Computed values

With HSE, we obtain for TaHf$_4$N$_4$ [I4/m, tetragonal] an atomic volume of 12.5 Å³ per atom. With vdW-DF2, we obtain for Ti$_2$Na$_2$Sb$_2$O [I4/mmm, tetragonal] a heat of formation of -1.15 eV atom⁻¹.